DFT results

At the DFT (r2SCAN) level, MgMnPt4Au2N2 (I4/mmm) (remark: not the ground state) shows a lowest optical phonon at the zone centre (negative if imaginary) of 30.04 cm⁻¹.

According to DFT (PBEsol), Lu2C3N6 (C2/m) has a lowest optical phonon at the zone centre (negative if imaginary) of 83.90 cm⁻¹, a mean electronic relative permittivity of 4.792, a mean lattice thermal conductivity at 300 K of 9.395 W/(m K), a mean lattice thermal conductivity at 300 K with a single isotope of each element of 9.399 W/(m K) and a long-wavelength refractive index (mean over directions) of 2.189.

According to DFT (PBEsol), PdAuAgIn (P42/mmc) has a lowest optical phonon at the zone centre (negative if imaginary) of 64.23 cm⁻¹, a resistivity from phonons at 300 K (in the basal plane) of 7.454 μΩ cm, a resistivity from phonons at 300 K (along c) of 7.794 μΩ cm, an electron-phonon coupling constant λ of 0.298 and an electrons' mean free path at 300 K of 12.93 nm.

At the DFT (PBEsol) level, InLuZn (P-62m) (using the MgLuZn cell parameters) shows a lowest optical phonon at the zone centre (negative if imaginary) of 71.93 cm⁻¹.

According to DFT (PBEsol), MgPO3 (R-3) has a lowest optical phonon at the zone centre (negative if imaginary) of -257.9 cm⁻¹, a mean electronic relative permittivity of 5.084, a long-wavelength refractive index (mean over directions) of 2.255 and a birefringence (extraordinary less ordinary index) of -0.079.

According to DFT (PBEsol), ordered MgS0.2Te0.8 (I-4m2) has a lowest optical phonon at the zone centre (negative if imaginary) of 37.47 cm⁻¹, a mean electronic relative permittivity of 5.467, a mean lattice thermal conductivity at 300 K of 5.343 W/(m K), a lattice thermal conductivity across the c axis at 300 K of 6.143 W/(m K), a mean lattice thermal conductivity at 300 K with a single isotope of each element of 5.484 W/(m K) and a long-wavelength refractive index (mean over directions) of 2.338.

At the DFT (PBEsol) level, HfTeH2 (R3m) shows a lowest optical phonon at the zone centre (negative if imaginary) of 137.9 cm⁻¹.

At the PET-OMat-S (machine-learned potential) level, MgHg3Se3Te (Amm2) shows a lowest optical phonon at the zone centre (negative if imaginary) of 14.74 cm⁻¹.

According to DFT (r2SCAN), In2Al3PAs4 (I-4m2) (4 GPa) has a lowest optical phonon at the zone centre (negative if imaginary) of 48.07 cm⁻¹, a mean electronic relative permittivity of 8.963 and a long-wavelength refractive index (mean over directions) of 2.994.

According to DFT (PBEsol), MgYPd2 (P4/mmm) has a lowest optical phonon at the zone centre (negative if imaginary) of 101.8 cm⁻¹.

According to r²SCAN+rVV10, TaMoSe2Te2 (P3m1) (under biaxial strain of +0.8% in the (0001) plane) has a lowest optical phonon at the zone centre (negative if imaginary) of 19.73 cm⁻¹.

According to PET-OMat-S (machine-learned potential), Na2MoF5 (P4/mmm) (remark: not the ground state) has a lowest optical phonon at the zone centre (negative if imaginary) of -126.1 cm⁻¹.